First-principles data

r2SCAN+U predicts that Np₂BrCl₅ (Pm) has a cell volume (8 atoms) of 214.2 Å³ and a volume per atom of 26.78 Å³.

r2SCAN meta-GGA gives NaBaBO3 (C2/m) a volume of the conventional unit cell of 323.5 Å³ and a number of atoms in the cell of 24.

HSE06 hybrid DFT predicts that zinc gallium telluride (I4̄2m) has a cell volume of 429.9 Å³ and a number of formula units Z of 2.

PET-OMat-S (machine-learned potential) gives KAsHf₂O₆ (Amm2) a conventional cell volume of 282.4 Å³ and a number of formula units Z of 2.

Stillinger-Weber (force field) predicts that HgZnSe2 (I-42d) has a conventional cell volume (16 atoms) of 405.2 Å³.

r2SCAN meta-GGA gives PdAl₂ (Fm3̄m) a cell volume of 205.6 Å³ and a number of formula units Z of 4.

r2SCAN meta-GGA gives Li₄Sc₇Zr₁₀N₁₉ (P3̄m1) a volume of the unit cell (40 atoms) of 454.8 Å³.

r2SCANh gives ZnB₆N₆ (P6̄2m) a unit-cell volume of 893.1 Å³ and a number of formula units Z of 6.

MS2 predicts that M'-YTaO4 (P2/c) has a conventional cell volume (Z = 2) of 146.8 Å³.

r2SCAN meta-GGA predicts that LaGa5 (I4/mmm) has a cell volume V of 489.4 Å³ and a number of atoms in the cell of 24.

r2SCAN meta-GGA predicts that SiB₄As₃ (P4̄3m) has a cell volume (Z = 1) of 107.7 Å³.

r2SCAN meta-GGA gives Cd₃ZnO₄ (Cmmm) a conventional cell volume of 196.0 Å³ and a number of formula units Z of 2.

r2SCAN meta-GGA gives PtO (P42/mmc) a cell volume (4 atoms) of 51.52 Å³ and a volume per atom of 12.88 Å³.

r2SCAN meta-GGA gives Li₂CuP (P6₃/mmc) a unit cell volume of 107.0 Å³ and a number of atoms in the cell of 8.

r2SCAN meta-GGA predicts that CuAl₅ (Pmmm) has a volume of the unit cell (Z = 1) of 90.60 Å³.

DFT (PBE) gives W₂Ta (P3̄m1) a unit cell volume of 49.75 Å³ and a number of formula units Z of 1.